{"compound": "CaCd3O4", "space_group": "Cmmm, #65", "method": "r2SCANh", "unit cell volume [Å³]": 209.1, "number of atoms in the cell": 16}
{"compound": "TiNb2Si2", "space_group": "P4/mbm, #127", "method": "DFT-r2SCAN", "conventional cell volume (10 atoms) [Å³]": 155.3}